vdW-DF-cx predicts that Ti2Sn3S4Se6 (Cm) has a cell volume V of 711.5 Å³ and a number of atoms in the cell of 30. DFT-PBEsol gives Sr₂Bi₂O₅ (Pnma) a unit cell volume of 667.4 Å³ and a number of formula units Z of 4. r2SCANh gives LiTlZnS2 (I-4m2) a cell volume (Z = 2) of 207.3 Å³. DFT-r2SCAN gives AlCu (P-1) a unit cell volume (10 atoms) of 136.7 Å³. DFT-PBEsol gives MgZn₃Se₂Te₂ (Cm) a volume of the conventional unit cell of 418.3 Å³ and a number of formula units Z of 2. DFT-PBEsol gives Ba₂Mg (I4/mmm) a unit cell volume (6 atoms) of 278.3 Å³. DFT-PBEsol predicts that Nb₃Ti₂Mo (Amm2) has a volume of the unit cell of 200.2 Å³ and a number of atoms in the cell of 12. DFT-r2SCAN predicts that ZrPdAg (I4mm) has a cell volume (6 atoms) of 107.8 Å³. PET-OMat-S (machine-learned potential) predicts that CoPd₂ (C2/m) has a unit cell volume of 168.5 Å³, a number of atoms in the cell of 12 and a volume per atom of 14.04 Å³. MACE-MPA-0 (machine-learned potential) predicts that MgSnO3 (R32) has a unit cell volume (hexagonal axes) of 349.0 Å³ and a number of atoms in the cell of 30. DFT-r2SCAN predicts that Sn₂GeSe₃ (P-3m1) has a unit cell volume of 151.6 Å³, a number of formula units Z of 1 and a volume per atom of 25.27 Å³. DFT-r2SCAN predicts that LiLu₃O₅ (P-1) has a unit cell volume of 696.6 Å³, a number of atoms in the cell of 54 and a volume per atom of 12.90 Å³. r2SCAN+rVV10 gives Cs2UAsSe6 (P-3m1) a unit cell volume of 312.1 Å³ and a number of atoms in the cell of 10. PET-MAD-S 1.6 (machine-learned potential) gives Pb₂CdS₃ (Imm2) a volume of the conventional unit cell of 306.1 Å³, a number of formula units Z of 2 and a volume per atom of 25.51 Å³. DFT-r2SCAN predicts that Tb(SH)S (P21/m) has a unit cell volume of 154.6 Å³ and a number of atoms in the cell of 8. DFT-r2SCAN gives cubic perovskite strontium metasilicate a unit-cell volume of 48.95 Å³ and a number of formula units Z of 1. HISS predicts that TaZn₃ (P-6m2) has a unit-cell volume (4 atoms) of 63.33 Å³. DFT-PBEsol gives BaSrAg2AsSb (Imm2) a conventional cell volume (24 atoms) of 654.8 Å³. DFT-PBE gives TiCrAlC (P6₃mc) a unit cell volume of 99.07 Å³ and a number of atoms in the cell of 8. MACE-MPA-0 (machine-learned potential) gives Rb₄TiVF₁₀ (C2/m) a cell volume (32 atoms) of 626.6 Å³. DFT-r2SCAN gives Ga₂SiO₅ (Pnnm) a conventional cell volume (32 atoms) of 372.2 Å³ and a volume per atom of 11.63 Å³. DFT-r2SCAN gives Na4Cu2I5Cl (C2/m) a volume of the unit cell of 689.6 Å³, a number of atoms in the cell of 24 and a volume per atom of 28.73 Å³. DFT-PBEsol predicts that IrCo5Ag2 (Amm2) has a volume of the conventional unit cell (16 atoms) of 202.3 Å³. DFT-r2SCAN gives Eu₂CuZnSn₂ (P3m1) a unit cell volume (Z = 1) of 149.0 Å³. vdW-DF3-opt2 predicts that Cu3Zn (I4/mmm) has a unit cell volume (Z = 2) of 95.39 Å³. r2SCAN+rVV10 predicts that NiPS₃ (nickel phosphorus trisulfide) (C2/m) has a unit cell volume (20 atoms) of 369.8 Å³ and a volume per atom of 18.49 Å³. PBE+U gives ZrNF (F-43m) a unit-cell volume of 141.2 Å³, a number of formula units Z of 4 and a volume per atom of 11.76 Å³. DFT-r2SCAN gives Sc₃Pt₅ (P-62m) a unit cell volume of 141.1 Å³ and a number of formula units Z of 1. DFT-PBE predicts that TiTa₂Os₃Si₃ (Ima2) has a volume of the conventional unit cell (36 atoms) of 530.6 Å³ and a volume per atom of 14.74 Å³. DFT-r2SCAN gives V2FeIr (Fm-3m) a volume of the unit cell (16 atoms) of 211.5 Å³. DFT-PBEsol gives Ba₂IrZnSe₆ (Fm-3m) a unit cell volume (Z = 4) of 994.6 Å³. DFT-HSE06 gives Li₄Ga₄S₄TeSe₃ (P1) a conventional cell volume of 358.1 Å³ and a number of atoms in the cell of 16.